Task: estimate the DFT (r2SCAN) result for RbLu(SO₄)₂ [#13] (at a temperature of 600 K).
Answer: cubic force at classical thermal amplitudes (% of harmonic) 17

Q: What does r2SCAN+rVV10 give for WZ indium(III) arsenide (at a temperature of 300 K)?
A: The cubic force at classical thermal amplitudes (% of harmonic) is 18, the four-phonon share of heat-carrying phonon scattering in per cent is 28 and the percentage contribution of tunneling to thermal conductivity is 0.00.

Task: estimate the DFT (r2SCAN) result for BaGe(BO3)2 [R-3] (at 300 K).
Answer: cubic force at classical thermal amplitudes (% of harmonic) 13, four-phonon share of heat-carrying phonon scattering in per cent 11 and percentage contribution of tunneling to thermal conductivity 4

Task: estimate the r2SCAN+U result for PdCrSbO₆ [#102] (at a temperature of 300 K).
Answer: cubic force at classical thermal amplitudes (% of harmonic) 13, four-phonon share of heat-carrying phonon scattering in per cent 12 and percentage contribution of tunneling to thermal conductivity 1

Task: estimate the r2SCAN+rVV10 result for W₃MoSe₄S₄ [#156] (at a temperature of 300 K).
Answer: cubic force at classical thermal amplitudes (% of harmonic) 12, four-phonon share of heat-carrying phonon scattering in per cent 3 and percentage contribution of tunneling to thermal conductivity 0.00

Q: What does DFT (r2SCAN) give for α-lithium orthoborate (at a temperature of 300 K)?
A: The cubic force at classical thermal amplitudes (% of harmonic) is 15, the four-phonon share of heat-carrying phonon scattering in per cent is 7 and the percentage contribution of tunneling to thermal conductivity is 9.

Q: What does DFT (r2SCAN) give for Hg₂SnSiP₄ [#82] (at a temperature of 600 K)?
A: The cubic force at classical thermal amplitudes (% of harmonic) is 26, the four-phonon share of heat-carrying phonon scattering in per cent is 36 and the percentage contribution of tunneling to thermal conductivity is 11.

Task: estimate the DFT (r2SCAN) result for AgCu2SbS4 [I-42m] (at 300 K).
Answer: cubic force at classical thermal amplitudes (% of harmonic) 26, four-phonon share of heat-carrying phonon scattering in per cent 30 and percentage contribution of tunneling to thermal conductivity 9

Q: What does DFT (r2SCAN) give for Ba₃MgSi₂O₈ [#147] (at a temperature of 300 K)?
A: The cubic force at classical thermal amplitudes (% of harmonic) is 14 and the percentage contribution of tunneling to thermal conductivity is 53.

Q: What does DFT (r2SCAN) give for Ba₃YPtRuO₉ [#12] (at a temperature of 300 K)?
A: The cubic force at classical thermal amplitudes (% of harmonic) is 16, the four-phonon share of heat-carrying phonon scattering in per cent is 11 and the percentage contribution of tunneling to thermal conductivity is 21.

Task: estimate the DFT (r2SCAN) result for CaBi(BO3)2 [R-3] (at 600 K).
Answer: cubic force at classical thermal amplitudes (% of harmonic) 22, four-phonon share of heat-carrying phonon scattering in per cent 15 and percentage contribution of tunneling to thermal conductivity 22

Q: What does DFT (r2SCAN) give for Pd₂B [#58] (at a temperature of 600 K)?
A: The cubic force at classical thermal amplitudes (% of harmonic) is 28, the four-phonon share of heat-carrying phonon scattering in per cent is 18 and the percentage contribution of tunneling to thermal conductivity is 11.

Task: estimate the DFT (r2SCAN) result for BeGeP2 [I-42d] (at 300 K).
Answer: cubic force at classical thermal amplitudes (% of harmonic) 14, four-phonon share of heat-carrying phonon scattering in per cent 5 and percentage contribution of tunneling to thermal conductivity 0.00

Task: estimate the r2SCAN+rVV10 result for Rb₂MgTe₂ [#72] (at a temperature of 300 K).
Answer: cubic force at classical thermal amplitudes (% of harmonic) 25, four-phonon share of heat-carrying phonon scattering in per cent 14 and percentage contribution of tunneling to thermal conductivity 12

Q: What does DFT (r2SCAN) give for YbAlO3 [Pnma] (at 600 K)?
A: The cubic force at classical thermal amplitudes (% of harmonic) is 17, the four-phonon share of heat-carrying phonon scattering in per cent is 8 and the percentage contribution of tunneling to thermal conductivity is 16.

Q: What does DFT (r2SCAN) give for Ho₂Zn(SO₄)₂(TeO₃)₂ [#2] (at a temperature of 300 K)?
A: The cubic force at classical thermal amplitudes (% of harmonic) is 14, the four-phonon share of heat-carrying phonon scattering in per cent is 28 and the percentage contribution of tunneling to thermal conductivity is 19.

Q: What does DFT (r2SCAN) give for SrP2O6 [P21/c] (at 600 K)?
A: The cubic force at classical thermal amplitudes (% of harmonic) is 19, the four-phonon share of heat-carrying phonon scattering in per cent is 28 and the percentage contribution of tunneling to thermal conductivity is 38.

Q: What does r2SCAN+rVV10 give for Sr₂CaTe₃ [#71] (at a temperature of 300 K)?
A: The cubic force at classical thermal amplitudes (% of harmonic) is 20, the four-phonon share of heat-carrying phonon scattering in per cent is 11 and the percentage contribution of tunneling to thermal conductivity is 2.

Task: estimate the DFT (r2SCAN) result for barium sulfate (BaSO₄) [#62] (at a temperature of 300 K).
Answer: cubic force at classical thermal amplitudes (% of harmonic) 13

Q: What does DFT (r2SCAN) give for MgAl2O4 [Cmcm] (at 300 K)?
A: The cubic force at classical thermal amplitudes (% of harmonic) is 11, the four-phonon share of heat-carrying phonon scattering in per cent is 9 and the percentage contribution of tunneling to thermal conductivity is 5.

Task: estimate the r2SCAN+rVV10 result for AlCrS₃ [#36] (at a temperature of 300 K).
Answer: cubic force at classical thermal amplitudes (% of harmonic) 15, four-phonon share of heat-carrying phonon scattering in per cent 4 and percentage contribution of tunneling to thermal conductivity 0.00

Task: estimate the DFT (r2SCAN) result for RbEuO₂ [#166] (at a temperature of 300 K).
Answer: cubic force at classical thermal amplitudes (% of harmonic) 18, four-phonon share of heat-carrying phonon scattering in per cent 13 and percentage contribution of tunneling to thermal conductivity 2

Q: What does DFT (r2SCAN) give for monoclinic iron germanide (at a temperature of 300 K)?
A: The cubic force at classical thermal amplitudes (% of harmonic) is 18, the four-phonon share of heat-carrying phonon scattering in per cent is 7 and the percentage contribution of tunneling to thermal conductivity is 7.

Q: What does DFT (r2SCAN) give for aluminium sulphide (Al₂S₃) [#9] (at a temperature of 300 K)?
A: The cubic force at classical thermal amplitudes (% of harmonic) is 16, the four-phonon share of heat-carrying phonon scattering in per cent is 9 and the percentage contribution of tunneling to thermal conductivity is 1.

Task: estimate the DFT (r2SCAN) result for Ga₄SnO₇ [#31] (at a temperature of 300 K).
Answer: cubic force at classical thermal amplitudes (% of harmonic) 17, four-phonon share of heat-carrying phonon scattering in per cent 19 and percentage contribution of tunneling to thermal conductivity 8

Q: What does r2SCAN+rVV10 give for HfTi₂S₆ [#162] (at a temperature of 300 K)?
A: The cubic force at classical thermal amplitudes (% of harmonic) is 17, the four-phonon share of heat-carrying phonon scattering in per cent is 12 and the percentage contribution of tunneling to thermal conductivity is 6.

Task: estimate the DFT (r2SCAN) result for SrBON [#14] (at a temperature of 600 K).
Answer: cubic force at classical thermal amplitudes (% of harmonic) 18, four-phonon share of heat-carrying phonon scattering in per cent 11 and percentage contribution of tunneling to thermal conductivity 33

Task: estimate the r2SCAN+rVV10 result for CsMgSb [#129] (at a temperature of 300 K).
Answer: cubic force at classical thermal amplitudes (% of harmonic) 21, four-phonon share of heat-carrying phonon scattering in per cent 10 and percentage contribution of tunneling to thermal conductivity 2

Task: estimate the r2SCAN+rVV10 result for BaSeS3 [Pnma] (at 300 K).
Answer: cubic force at classical thermal amplitudes (% of harmonic) 19, four-phonon share of heat-carrying phonon scattering in per cent 8 and percentage contribution of tunneling to thermal conductivity 12

Task: estimate the DFT (r2SCAN) result for Ca₂Sc₂Si₂O [#139] (at a temperature of 300 K).
Answer: cubic force at classical thermal amplitudes (% of harmonic) 14, four-phonon share of heat-carrying phonon scattering in per cent 7 and percentage contribution of tunneling to thermal conductivity 2

Q: What does r2SCAN+U give for Ba3Mn2ZrO9 [P63/mmc] (at 300 K)?
A: The cubic force at classical thermal amplitudes (% of harmonic) is 13, the four-phonon share of heat-carrying phonon scattering in per cent is 5 and the percentage contribution of tunneling to thermal conductivity is 8.

Task: estimate the DFT (r2SCAN) result for Zr₂RuPtSb₂ [#122] (at a temperature of 600 K).
Answer: cubic force at classical thermal amplitudes (% of harmonic) 18, four-phonon share of heat-carrying phonon scattering in per cent 8 and percentage contribution of tunneling to thermal conductivity 5